We ran DFT (r2SCAN) on ordered Ga0.75Al0.25N (Cm) (at 600 K) and found that its lattice thermal conductivity (κl) along [100] is 49 W/(m K), its b-direction phonon thermal conductivity kph is 64 W/(m K) and its c-axis lattice thermal conductivity is 55 W/(m K).

We ran r²SCAN with HSE06 band edges on O vacancy in beta-PtO2 (Pnnm) (in equilibrium with the phases into which the crystal would decompose) (remark: further charges may be stable) and found that its defect formation enthalpy with the Fermi energy at midgap is 1.93 eV.

When CaSc2Se4 (P2/m) is calculated with r²SCAN+rVV10, the maximum phonon frequency is 317 cm-1, the frequency of the highest longitudinal optical (LO) mode at the Γ point is 317 cm-1, the centroid of the phonon DOS is 164 cm-1, the θD (from mean phonon frequency) is 314 K, the largest phonon DOS gap is 0 cm-1 and the E_ZPE is 30.4 meV per atom.

When Ag2FeBr4 (I-42m) is calculated with r²SCAN+U+rVV10 shifted to the HSE06 gap, the zero-frequency electronic refractive index is 1.93, the high-frequency dielectric constant ε∞ is 3.73, the refractive index n (λ = 589 nm) is 1.99, the Δn (long-wavelength limit) is 0.027, the Δn(589 nm) is 0.032 and the V-number is 19.

We ran DFT (r2SCAN) on RhAuZn (P6_3/mmc) and found that its N(EF) with SOC is 0.17 per eV per atom.

When K2NaBP2 (C2/m) is calculated with r²SCAN+rVV10 (remark: without LO-TO splitting), the ω_max(Γ) is 1148 cm-1.

We ran r²SCAN+rVV10 on amorphous Si56B25Ge10Li9 oxide (remark: a learned potential made the glass; this method failed its lab check; its conductivities tend to be low) and found that its diffuson thermal conductivity (Allen-Feldman) at room temperature is 0.762 W/(m K) and its thermal diffusivity D at room temperature is 0.439 mm²/s.

When Vac_Sr^{0} in SrSnF6 (R-3) (32-atom cell) is calculated with hybrid DFT (HSE06), the computed largest eigenvalue gap in the neighborhood of the Fermi level is 6.892 eV, the net spin magnetization integrated over the cell is 2 μB and the highest spin magnetic moment among all atomic sites is 0.295 μB.

When Na2Au3TlAs2 (R-3m) is calculated with DFT (r2SCAN), the optical dielectric constant (real part, 633 nm) is 5.4 and the absorptive part ε2 of the complex permittivity for 633 nm light is 18.

When Cu4ScS4 (I-42m) is calculated with DFT (r2SCAN), the lightness (L*) is 53, the redness (a*) is 2, the CIE 1976 b* coordinate is -12 and the CIELAB chroma C* is 13.

When Li5CuO2S (P4/mmm) is calculated with DFT (r2SCAN), the energy separation between the two highest valence bands is 0.00 eV.

When Na2SrNpF8 (I-4m2) is calculated with DFT (r2SCAN), the heat of formation is -3.77 eV/atom.

When MnFeSe2 (P-4m2) is calculated with r²SCAN+rVV10, the magnetic moment is 1.04 μB per atom.

We ran DFT (r2SCAN) on PrZn2Al2 (I4/mmm) and found that its vibrational free energy at 50 K is 33 meV per atom, its vibrational free energy at 100 K is 29 meV per atom, its vibrational free energy at 200 K is 12 meV per atom, its vibrational free energy at 298 K is -16 meV per atom, its vibrational free energy at 600 K is -146 meV per atom and its vibrational free energy at 1000 K is -376 meV per atom.

When K2Cr2SnS6 (C2/m) is calculated with DFT (r2SCAN), the mean combined spin moment of each Cr atom and the polarization it induces is 3 μB.

When LaInSn2 (P4/mmm) is calculated with DFT (r2SCAN), the free-carrier plasma energy without interband screening is 6.16 eV, the minimum unscreened plasma energy over polarizations is 5.86 eV, the lowest-energy plasmon is 12.96 eV, the localized surface plasmon resonance quality factor −ε1/ε2 at 633 nm is 0.90, the solar-weighted absorptance of an optically thick sample is 26 % and the light transmittance τv of a 10 nm layer is 23 %.